Task: estimate the r2SCAN meta-GGA result for Hf deposited on GaN (10-10).
Answer: interfacial energy σ -3.07 J m-2

Q: What does r2SCAN meta-GGA give for Yb3Ge5 deposited on 6H-SiC (0001)?
A: The interfacial energy σ is 1.97 J m-2.